Simulation summary

## ordered Mg0.5Hg0.25Zn0.25S (P-4m2, #115)
BEEF-vdW results
lowest zone-centre optic mode frequency (negative when imaginary): 32.93 cm⁻¹

## Hg3Zn2Te5 (I-4m2), +1.2% uniaxial strain along [001]
r²SCAN results
lowest zone-centre optic mode frequency (negative when imaginary): 16.35 cm⁻¹

## BaMgSi3 (I-4m2, #119)
HSE06 results
lowest zone-centre optic mode frequency (negative when imaginary): 117.2 cm⁻¹

## Hf2SnSe6 (P-3m1, #164), (0001) biaxial strain, ε∥ = +1.5%, ε⊥ = 0
PET-MAD-S 1.6+D3(BJ) (machine-learned potential) results
lowest zone-centre optic mode frequency (negative when imaginary): 16.86 cm⁻¹

## LiNbO3-type magnesium metatitanate (R3c, #161), -1% [11-20] uniaxial strain
PBEsol results
lowest zone-centre optic mode frequency (negative when imaginary): 240.8 cm⁻¹
average ε∞: 5.142
mean long-wavelength refractive index: 2.268
expt.: unstrained MgTiO3 (geikielite (hexagonal), R-3): refractive index = 2.19 (mean index)

## NbAu3 (P4/nmm)
r²SCAN results
lowest zone-centre optic mode frequency (negative when imaginary): -44.44 cm⁻¹

## Cs2RbAlCl6 (Fm-3m)
PBEsol results
lowest zone-centre optic mode frequency (negative when imaginary): -29.32 cm⁻¹
average ε∞: 2.737
mean long-wavelength refractive index: 1.654
birefringence (ne − no): 0.000

## Al2In2N2PAs (Pmm2, #25), (100) biaxial strain, ε = -1%
MACE-MPA-0 (machine-learned potential) results
remark: doubtful: it relaxed to a cell whose proportions differ from the given one's by over 8%
lowest zone-centre optic mode frequency (negative when imaginary): 68.17 cm⁻¹